1. RbAuO [I4/mmm]: DFT-r2SCAN unit-cell volume 577.7 Å³, number of formula units Z 8
2. 1T-NbS2: optPBE-vdW volume of the unit cell 60.34 Å³, number of formula units Z 1
3. CaZr2SO8 [Cmmm]: MACE-MPA-0 (machine-learned potential) unit cell volume 287.0 Å³, number of formula units Z 2
4. cubic GeTe [Fm-3m]: SCAN unit cell volume 208.2 Å³, number of atoms in the cell 8
5. rock-salt MgS [Fm-3m]: DFT-PBEsol conventional cell volume (Z = 4) 138.9 Å³, volume per atom 17.36 Å³
6. Y2Zn [I4/mcm]: r²SCAN+rVV10+SOC cell volume V (Z = 4) 320.7 Å³, volume per atom 26.73 Å³
7. Zn4S2SeTe [Cm]: DFT-PBEsol cell volume V 352.6 Å³, number of formula units Z 2, volume per atom 22.04 Å³
8. K2SrCd2Te4 [C2/m]: DFT-HSE06 volume of the conventional unit cell 669.4 Å³, number of atoms in the cell 18
9. ZrNbGe2 [Immm]: DFT-PBE volume of the conventional unit cell 145.0 Å³, number of formula units Z 2
10. InBN2 [P3m1]: SevenNet-0 (machine-learned potential) cell volume (4 atoms) 43.03 Å³
11. wurtzite HgS: DFT (LDA) volume of the unit cell 98.75 Å³, number of formula units Z 2
12. LaTaN2O [Pmc21]: DFT-PBEsol unit cell volume 130.8 Å³, number of atoms in the cell 10, volume per atom 13.08 Å³